* PbCo2(HPO3)3 (Cm): r²SCAN+U highest phonon frequency 2553 cm-1, highest longitudinal phonon frequency at gamma 2552 cm-1, mean phonon frequency 604 cm-1, Debye temperature of the mean phonon frequency 1160 K, widest phonon gap 1339 cm-1, zero point energy 112.4 meV/atom